Calculated properties

r2SCAN meta-GGA run on rhombohedral CaOsF₆ [R3̄] finished: cell volume V (hexagonal axes, Z = 3) = 366.5 Å³
SevenNet-l3i5 (machine-learned potential) run on monoclinic HfNb₂C₃ [C2/m] finished: cell volume V = 282.5 Å³, number of formula units Z = 4
r2SCAN meta-GGA run on PdInSb [P4/nmm] finished: unit cell volume = 136.6 Å³, number of formula units Z = 2
DFT (PBEsol) run on trigonal Co₂NiAl₆ [P3̄m1] finished: volume of the unit cell (Z = 1) = 133.6 Å³